| Formula | Space group | System | measured | Method | Result |
|---|---|---|---|---|---|
| BiCu3Se4 | Pmn21 | - | - | r²SCAN | 50 K vibrational entropy 60.8 J/(mol K); 100 K vibrational entropy 141.6 J/(mol K); 200 K vibrational entropy 258.4 J/(mol K); 298 K vibrational entropy 333.6 J/(mol K); 600 K vibrational entropy 470.4 J/(mol K); 1000 K vibrational entropy 571.2 J/(mol K) |
| SrNiTeO6 | P312 | - | - | r2SCAN+U | isochoric heat capacity CV at T = 50 K 24.3 J/(mol K); isochoric heat capacity CV at T = 100 K 61.2 J/(mol K); isochoric heat capacity CV at T = 200 K 122.4 J/(mol K); isochoric heat capacity CV at T = 298 K 161.1 J/(mol K); isochoric heat capacity CV at T = 600 K 204.3 J/(mol K); isochoric heat capacity CV at T = 1000 K 216.9 J/(mol K) |
| ordered W₀.₅Mo₀.₅PBr | P3m1 | - | - | PBEsol+DMFT | electronic specific heat coefficient 0.489 mJ/(mol K²) |
| Bi3 Pr1 Se6 | P2₁/m | - | - | r2SCAN+rVV10, harmonic | highest phonon frequency from r2SCAN with van der Waals corrections 197 cm-1; S_vib(298 K, r2SCAN) 444 J/(mol K); softest unstable phonon frequency calculated with the r2SCAN functional (negative, or 0 if there is none) 0 cm-1 |
| Al2 Hf1 Pd1 | P4/mmm | - | - | PBEsol+DMFT | electronic specific heat coefficient 3.944 mJ/(mol K²) |
| Pd1 Ru1 Sc1 Sn1 | F4̄3m | - | - | r²SCAN | energy above the hull (EAH) 57 meV atom⁻¹; cohesive energy per atom 5.08 eV per atom; D(EF) 0.74 per eV per atom; band-structure Sommerfeld coefficient γ_band 6.96 mJ/(mol K²); ρ 9.18 g/cm3; E_form (SOC) -0.650 eV per atom |
| Ni1 O1 Zr3 | Cmcm | +1% [100] uniaxial strain | - | PBEsol+DMFT | electronic specific heat coefficient 8.875 mJ/(mol K²) |
| Sr12MgAg5 | Immm | - | - | r²SCAN | energy above the hull (EAH) 20 meV atom⁻¹; cohesive energy per atom 2.24 eV per atom; D(EF) 0.74 per eV per atom; band-structure Sommerfeld coefficient γ_band 31.5 mJ/(mol K²); ρ 3.78 g/cm3 |
| Au3 Ni6 Pd1 Sn2 | P3̄m1 | - | - | PBEsol+DMFT | electronic specific heat coefficient 27.11 mJ/(mol K²) |
| rutile germanium oxide (GeO2) | - | - | linear thermal expansion coefficient = 4.51 10⁻⁶/K (tetragonal, 300 K, directional average), Grüneisen parameter = 1.166 (rutile, 293 K, thermal, from Hill average bulk modulus, ultrasonic pulse), heat capacity = 50.4 J/(mol K) (rutile, 293 K), standard entropy = 9.5 cal/(mol K) (tetragonal, 298 K) | GGA-PBEsol | average linear thermal expansion coefficient at 300 K 5.596 ppm/K; Grüneisen coefficient at a temperature of 300 K 1.224; heat capacity Cp at 300 K 52.38 J/(mol K); standard entropy at 298.15 K 42.33 J/(mol K) |
| Ga3 La5 | I4/mcm | - | - | r²SCAN | energy above the hull (EAH) 27 meV atom⁻¹; cohesive energy per atom 4.05 eV per atom; D(EF) 0.82 per eV per atom; band-structure Sommerfeld coefficient γ_band 15.44 mJ/(mol K²); ρ 6.31 g/cm3 |
| Hf1 S8 Ti4 | R3̄m | - | - | r²SCAN | energy above the hull (EAH) 36 meV atom⁻¹; cohesive energy per atom 5.39 eV per atom; D(EF) 0.49 per eV per atom; band-structure Sommerfeld coefficient γ_band 15.2 mJ/(mol K²); ρ 4.27 g/cm3; E_form (SOC) -1.641 eV per atom |
| Ag3 Br6 I2 Pt1 | C2/m | - | - | r2SCAN+rVV10 | energy above the hull (EAH) 39 meV atom⁻¹; cohesive energy per atom 2.60 eV per atom; D(EF) 0.59 per eV per atom; band-structure Sommerfeld coefficient γ_band 16.6 mJ/(mol K²); ρ 6.25 g/cm3; E_form (SOC) -0.315 eV per atom |
| Ca1 Co1 Sb2 | - | slab model of the (101) surface, around 8 Å in thickness, indices relative to the ordered structure's axes | - | PBEsol+DMFT | electronic specific heat coefficient 7.728 mJ/(mol K²) |
| Ag2Te2S | C2/m | - | - | r2SCAN+rVV10 | 50 K vibrational entropy 59.5 J/(mol K); 100 K vibrational entropy 117.0 J/(mol K); 200 K vibrational entropy 191.5 J/(mol K); 298 K vibrational entropy 239.0 J/(mol K); 600 K vibrational entropy 324.5 J/(mol K); 1000 K vibrational entropy 388.0 J/(mol K) |
| CrNi5 | P-62m | - | - | r²SCAN | energy above the hull (EAH) 63 meV atom⁻¹; cohesive energy per atom 4.40 eV per atom; D(EF) 0.86 per eV per atom; band-structure Sommerfeld coefficient γ_band 12.24 mJ/(mol K²); ρ 8.77 g/cm3 |